{"formula": "VTaNbC3", "sg": "P3m1, no. 156", "xc": "PBEsol", "cell volume [Å³]": 61.76, "number of formula units Z": 1}
{"formula": "BaCaOS", "sg": "P63mc, no. 186", "xc": "r2SCAN", "unit cell volume (Z = 2) [Å³]": 207.7}
{"formula": "Rb2(HF)(BF4)F", "sg": "Cm", "xc": "r2SCAN", "unit cell volume (20 atoms) [Å³]": 306.0}
{"formula": "Hf2ZrN", "sg": "Cmmm", "xc": "OFR2", "unit cell volume (Z = 2) [Å³]": 138.5, "volume per atom [Å³]": 17.31}
{"formula": "HfBeSi", "sg": "P63/mmc, no. 194", "xc": "r2SCAN", "volume of the unit cell [Å³]": 84.00, "number of formula units Z": 2}
{"formula": "Sc6In3PN2", "sg": "C2/m, no. 12", "xc": "HISS", "volume of the unit cell [Å³]": 443.6, "number of atoms in the cell": 24}
{"formula": "Tl2CaTe2", "sg": "P-3m1, no. 164", "xc": "r2SCAN+rVV10", "cell volume V (Z = 1) [Å³]": 176.0}
{"formula": "YMgCu4", "sg": "F-43m, no. 216", "xc": "r2SCAN", "volume of the conventional unit cell [Å³]": 368.4, "number of formula units Z": 4}
{"formula": "MgCdSi2Sb2As2", "sg": "C2, no. 5", "xc": "HSE06", "unit cell volume [Å³]": 428.2, "number of atoms in the cell": 16, "volume per atom [Å³]": 26.76}
{"formula": "In2GaAlN4", "sg": "I-4, no. 82", "xc": "SCAN", "volume of the conventional unit cell [Å³]": 207.7, "number of formula units Z": 2}
{"formula": "Ni", "sg": "Fd-3m, no. 227", "xc": "LDA", "remark": "doubtful", "volume of the conventional unit cell (24 atoms) [Å³]": 252.9, "volume per atom [Å³]": 10.54}
{"formula": "MgC2", "sg": "C2/m", "xc": "r2SCAN", "unit cell volume [Å³]": 144.5, "number of formula units Z": 4}
{"formula": "φ-AgIn2", "xc": "r2SCAN", "unit cell volume (12 atoms) [Å³]": 269.9}
{"formula": "VNbWC3", "sg": "I4mm, no. 107", "xc": "HSE06", "unit cell volume (Z = 2) [Å³]": 121.3}
{"formula": "Ag2CuAsS4", "sg": "Pmn21, no. 31", "xc": "r2SCAN", "conventional cell volume (16 atoms) [Å³]": 334.4}
{"formula": "Au3Bi2PS6", "sg": "P-3m1", "xc": "PBE", "unit-cell volume [Å³]": 246.9, "number of atoms in the cell": 12}
{"formula": "beta-NaFeO2-type ZnGeN2", "xc": "PBEsol", "cell volume V (16 atoms) [Å³]": 182.8, "volume per atom [Å³]": 11.43}
{"formula": "LiRhSe2", "sg": "R-3m, no. 166", "xc": "r2SCAN", "conventional cell volume (hexagonal axes) [Å³]": 220.7, "number of formula units Z": 3}
{"formula": "BaSrCdSb2", "sg": "Cmc21, no. 36", "xc": "MACE-MPA-0 (machine-learned potential)", "unit cell volume [Å³]": 714.4, "number of atoms in the cell": 20}
{"formula": "Ir8Ge", "sg": "I4/mmm, no. 139", "xc": "PET-OMat-S (machine-learned potential)", "unit cell volume [Å³]": 263.2, "number of atoms in the cell": 18, "volume per atom [Å³]": 14.62}
{"formula": "YBiO2Se", "sg": "Cmcm", "xc": "mBEEF", "volume of the unit cell [Å³]": 362.0, "number of atoms in the cell": 20}
{"formula": "MgTi3N", "sg": "Pm-3m, no. 221", "xc": "PBEsol", "unit cell volume (5 atoms) [Å³]": 71.46}
{"formula": "IrPt", "sg": "I41/amd, no. 141", "xc": "PBEsol", "conventional cell volume [Å³]": 116.1, "number of atoms in the cell": 8, "volume per atom [Å³]": 14.51}
{"formula": "Mg2In3GaO8", "sg": "R-3m, no. 166", "xc": "SevenNet-l3i5 (machine-learned potential)", "unit cell volume (hexagonal axes) [Å³]": 532.1, "number of atoms in the cell": 42}